Computed values

## Zr9YO20 (space group #1)
r2SCAN results
mean electron effective mass: 22.00 electron masses

## Sn2Al2Se5 (space group #12)
r²SCAN+rVV10 results
mean electron effective mass: 0.41 electron masses